First-principles data

Task: estimate the r2SCAN meta-GGA result for Hf<sub>6</sub>CoBi<sub>2</sub> (P-62m, #189).
Answer: vibrational entropy (50 K) 54.9 J/(mol K), vibrational entropy (100 K) 153.9 J/(mol K), vibrational entropy (200 K) 289.8 J/(mol K), vibrational entropy (298 K) 376.2 J/(mol K), vibrational entropy (600 K) 530.1 J/(mol K) and vibrational entropy (1000 K) 644.4 J/(mol K)

Task: estimate the r2SCAN meta-GGA result for Sr<sub>2</sub>Sc<sub>2</sub>(B<sub>2</sub>O<sub>5</sub>)(BO<sub>3</sub>)<sub>2</sub> (P-1, #2).
Answer: vibrational entropy (50 K) 21 J/(mol K), vibrational entropy (100 K) 82 J/(mol K), vibrational entropy (200 K) 211 J/(mol K), vibrational entropy (298 K) 321 J/(mol K), vibrational entropy (600 K) 572 J/(mol K) and vibrational entropy (1000 K) 788 J/(mol K)

Q: What does r2SCAN+U give for CoTiF6 (R-3)?
A: The vibrational entropy (50 K) is 13.6 J/(mol K), the vibrational entropy (100 K) is 50.4 J/(mol K), the vibrational entropy (200 K) is 126.4 J/(mol K), the vibrational entropy (298 K) is 186.4 J/(mol K), the vibrational entropy (600 K) is 311.2 J/(mol K) and the vibrational entropy (1000 K) is 409.6 J/(mol K).

Q: What does r2SCAN meta-GGA give for CsCl-type PrHg?
A: The vibrational entropy (50 K) is 29.8 J/(mol K), the vibrational entropy (100 K) is 58.8 J/(mol K), the vibrational entropy (200 K) is 91.6 J/(mol K), the vibrational entropy (298 K) is 111.2 J/(mol K), the vibrational entropy (600 K) is 146.0 J/(mol K) and the vibrational entropy (1000 K) is 171.4 J/(mol K).

Q: What does r2SCAN meta-GGA give for NaAlMo2O8 (C2/c)?
A: The vibrational entropy (50 K) is 20 J/(mol K), the vibrational entropy (100 K) is 67 J/(mol K), the vibrational entropy (200 K) is 163 J/(mol K), the vibrational entropy (298 K) is 242 J/(mol K), the vibrational entropy (600 K) is 414 J/(mol K) and the vibrational entropy (1000 K) is 557 J/(mol K).

Q: What does r2SCAN+rVV10 give for CaMn<sub>2</sub>Bi<sub>2</sub> (P-3m1, #164)?
A: The vibrational entropy (50 K) is 37.5 J/(mol K), the vibrational entropy (100 K) is 90.5 J/(mol K), the vibrational entropy (200 K) is 165.5 J/(mol K), the vibrational entropy (298 K) is 212.5 J/(mol K), the vibrational entropy (600 K) is 298.5 J/(mol K) and the vibrational entropy (1000 K) is 361.5 J/(mol K).

Q: What does r2SCAN+rVV10 give for Mg4Te3S (Pmm2)?
A: The vibrational entropy (50 K) is 44.8 J/(mol K), the vibrational entropy (100 K) is 106.4 J/(mol K), the vibrational entropy (200 K) is 208.0 J/(mol K), the vibrational entropy (298 K) is 278.4 J/(mol K), the vibrational entropy (600 K) is 412.0 J/(mol K) and the vibrational entropy (1000 K) is 512.8 J/(mol K).

Task: estimate the r2SCAN meta-GGA result for Sr<sub>4</sub>PtO<sub>6</sub> (R-3c, #167).
Answer: vibrational entropy (50 K) 20 J/(mol K), vibrational entropy (100 K) 74 J/(mol K), vibrational entropy (200 K) 180 J/(mol K), vibrational entropy (298 K) 266 J/(mol K), vibrational entropy (600 K) 440 J/(mol K) and vibrational entropy (1000 K) 576 J/(mol K)

Q: What does r2SCAN+rVV10 give for Cs<sub>3</sub>AuO (P6<sub>3</sub>/mmc, #194)?
A: The vibrational entropy (50 K) is 83.0 J/(mol K), the vibrational entropy (100 K) is 148.0 J/(mol K), the vibrational entropy (200 K) is 225.5 J/(mol K), the vibrational entropy (298 K) is 273.5 J/(mol K), the vibrational entropy (600 K) is 359.5 J/(mol K) and the vibrational entropy (1000 K) is 423.0 J/(mol K).

Task: estimate the r2SCAN meta-GGA result for Bi<sub>10</sub>Mo<sub>3</sub>O<sub>24</sub> (C2, #5).
Answer: vibrational entropy (50 K) 148 J/(mol K), vibrational entropy (100 K) 370 J/(mol K), vibrational entropy (200 K) 736 J/(mol K), vibrational entropy (298 K) 1014 J/(mol K), vibrational entropy (600 K) 1587 J/(mol K) and vibrational entropy (1000 K) 2039 J/(mol K)

Q: What does r2SCAN+rVV10 give for CuAlGeTe<sub>4</sub> (I-4, #82)?
A: The vibrational entropy (50 K) is 46.9 J/(mol K), the vibrational entropy (100 K) is 114.8 J/(mol K), the vibrational entropy (200 K) is 212.8 J/(mol K), the vibrational entropy (298 K) is 277.2 J/(mol K), the vibrational entropy (600 K) is 396.2 J/(mol K) and the vibrational entropy (1000 K) is 484.4 J/(mol K).

Task: estimate the r2SCAN meta-GGA result for Na<sub>6</sub>Mg<sub>2</sub>(CO<sub>3</sub>)<sub>4</sub>(SO<sub>4</sub>) (Fd-3, #203).
Answer: vibrational entropy (50 K) 32 J/(mol K), vibrational entropy (100 K) 133 J/(mol K), vibrational entropy (200 K) 354 J/(mol K), vibrational entropy (298 K) 528 J/(mol K), vibrational entropy (600 K) 914 J/(mol K) and vibrational entropy (1000 K) 1244 J/(mol K)

Task: estimate the r2SCAN+rVV10 result for NiS<sub>6</sub>F<sub>2</sub> (C2/m, #12).
Answer: vibrational entropy (50 K) 28.8 J/(mol K), vibrational entropy (100 K) 81.0 J/(mol K), vibrational entropy (200 K) 173.7 J/(mol K), vibrational entropy (298 K) 245.7 J/(mol K), vibrational entropy (600 K) 388.8 J/(mol K) and vibrational entropy (1000 K) 500.4 J/(mol K)

Q: What does r2SCAN meta-GGA give for CaBiF<sub>6</sub> (R-3, #148)?
A: The vibrational entropy (50 K) is 37.6 J/(mol K), the vibrational entropy (100 K) is 95.2 J/(mol K), the vibrational entropy (200 K) is 188.0 J/(mol K), the vibrational entropy (298 K) is 255.2 J/(mol K), the vibrational entropy (600 K) is 385.6 J/(mol K) and the vibrational entropy (1000 K) is 485.6 J/(mol K).

Task: estimate the r2SCAN meta-GGA result for BiAu3O6 (C2/m).
Answer: vibrational entropy (50 K) 33 J/(mol K), vibrational entropy (100 K) 87 J/(mol K), vibrational entropy (200 K) 179 J/(mol K), vibrational entropy (298 K) 251 J/(mol K), vibrational entropy (600 K) 404 J/(mol K) and vibrational entropy (1000 K) 526 J/(mol K)

In experiments on Cu2GeTe3 (phase not stated), the standard entropy is 236 J/(mol K) (298 K, EMF).
Q: What does r2SCAN+rVV10 give for Cu<sub>2</sub>GeTe<sub>3</sub> (Imm2, #44)?
A: The vibrational entropy (50 K) is 39.6 J/(mol K), the vibrational entropy (100 K) is 99.0 J/(mol K), the vibrational entropy (200 K) is 186.6 J/(mol K), the vibrational entropy (298 K) is 242.4 J/(mol K), the vibrational entropy (600 K) is 345.0 J/(mol K) and the vibrational entropy (1000 K) is 421.2 J/(mol K).